[r2SCAN+rVV10] amorphous InWOx (In:W = 82:18) (remark: a learned potential made the glass): mass density (ρ) = 7.05 g/cm3